Computed values

r2SCANh predicts that Be₄In₅Ir₃S₁₆ in P1̄ has a cell volume of 526.7 Å³, a number of formula units Z of 1 and a volume per atom of 18.81 Å³. PBE predicts that stibnite (Sb2S3) in Pnma has a unit cell volume (20 atoms) of 532.2 Å³. r²SCAN gives La3YSc2O6 in C2/m a unit cell volume (Z = 2) of 479.3 Å³ and a volume per atom of 19.97 Å³. LDA gives beta-Si₃N₄ a volume of the unit cell (Z = 2) of 144.6 Å³ and a volume per atom of 10.33 Å³. r²SCAN predicts that Zr4Co2N in Fd-3m has a volume of the conventional unit cell (Z = 16) of 1801 Å³. r²SCAN predicts that Sc2S3 in C2/m has a volume of the unit cell of 426.7 Å³ and a number of formula units Z of 4. PBEsol gives Ga₂In₄As₃Sb₃ in P3m1 a volume of the conventional unit cell of 354.3 Å³, a number of atoms in the cell of 12 and a volume per atom of 29.53 Å³. r2SCAN+rVV10 gives La₂NiGa₃ in Pmm2 a unit cell volume (Z = 1) of 133.6 Å³. LDA gives In₂SbSe in P4/mmm a unit cell volume of 100.9 Å³ and a number of formula units Z of 1. PBEsol predicts that La3Pd3PtGa4 in Imm2 has a unit cell volume (Z = 2) of 457.0 Å³. PBEsol gives FeCo₂Al₃ in I4/mmm a volume of the conventional unit cell of 271.1 Å³, a number of atoms in the cell of 24 and a volume per atom of 11.30 Å³. r2SCAN+U predicts that Ba2LaFeO5 in P21/c has a cell volume of 632.5 Å³, a number of atoms in the cell of 36 and a volume per atom of 17.57 Å³. r2SCAN+rVV10 predicts that AgPb₂BiTe₄ in Cmmm has a unit-cell volume of 507.0 Å³, a number of formula units Z of 2 and a volume per atom of 31.69 Å³. MACE-MPA-0 (machine-learned potential) gives LuCuO₂ in R3̄m a cell volume (hexagonal axes, Z = 3) of 176.1 Å³. rigid-ion Morse (force field) predicts that CaTiO₃ in Imma has a volume of the conventional unit cell (20 atoms) of 225.6 Å³. r²SCAN predicts that CsCl-type RuTi has a conventional cell volume (2 atoms) of 28.93 Å³. HSE06 gives AgAlTe2 in I-42d a unit-cell volume (Z = 4) of 492.6 Å³. SevenNet-l3i5 (machine-learned potential) gives Ge₂Si in Pmn2₁ a cell volume of 269.8 Å³, a number of atoms in the cell of 12 and a volume per atom of 22.48 Å³. GAM gives Ni2As in Fm-3m a unit cell volume of 162.8 Å³ and a number of formula units Z of 4. optPBE-vdW gives HgZn₅Se₆ in C222 a unit cell volume (24 atoms) of 600.9 Å³. PBEsol predicts that Cd₃ZnSe₄ in Amm2 has a conventional cell volume (16 atoms) of 425.5 Å³. BLYP predicts that Hf₅Sn₃ in P6₃/mcm has a volume of the conventional unit cell of 368.5 Å³, a number of atoms in the cell of 16 and a volume per atom of 23.03 Å³. r2SCANh predicts that Zn₂GeSiSb₃P in P1 has a cell volume V of 203.4 Å³ and a number of formula units Z of 1. r²SCAN predicts that K₂AgCuF₆ in R3 has a unit cell volume (hexagonal axes, Z = 3) of 474.9 Å³ and a volume per atom of 15.83 Å³.